Calculated properties

With r²SCAN, we obtain for Li2SrBr4 [Pnma, no. 62] a total spin moment per formula unit of 0.00 μB.
With r²SCAN, we obtain for Rh2AgZn3 [P4/mmm, no. 123] a total spin moment per formula unit of 0.00 μB.